At the r²SCANh level, Ag8Al16Cu7InS32 (#8) shows a magnetic moment of 0.00 μB per formula unit.

At the DFT (PBE) level, Lu3NSn (#221) shows a magnetic moment of 0.00 μB per formula unit.

At the DFT (r2SCAN) level, CoNbNi4 (#216) shows a magnetic moment of 2.13 μB per formula unit.

According to r²SCAN+U, Ba3Br2Fe2O5 (#199) has a magnetic moment of 0.00 μB per formula unit.